First-principles data

MnPd3Ag (P2_1/m) / r²SCAN / total magnetic moment: 0.00 μB/formula unit
Sr4ZnO5 (C2/m) / r²SCAN / total magnetic moment: 0.00 μB/formula unit
Cr5Al8 (R3m) / r²SCAN / total magnetic moment: 1.86 μB/formula unit
B2 HfCo (Pm-3m) / LDA (remark: not the ground state; doubtful) / total magnetic moment: 0.00 μB/formula unit
nickel monophosphide (NiP) (Pbca) / r2SCAN+rVV10 / total magnetic moment: 0.00 μB/formula unit
KCu4As2 (R-3m) / r2SCAN+rVV10 / total magnetic moment: 0.00 μB/formula unit
Cs2ZnHfTe4 (I-42m) / GGA-PBE / total magnetic moment: 0.00 μB/formula unit
ZrV2B2 (Cmmm) / GGA-PBE / total magnetic moment: 0.00 μB/formula unit
Y2Te3 (P21/m) / r2SCAN+rVV10 / total magnetic moment: 0.00 μB/formula unit
LiGe2O3(OH)3 (Cm) / r²SCAN / total magnetic moment: 0.00 μB/formula unit
rhombohedral La2MnNiO6 / HSE / total magnetic moment: 5.0 μB/formula unit
MnCoRh2Al4 (I4mm) / SOGGA (remark: another spin order may be lower) / total magnetic moment: 1.69 μB/formula unit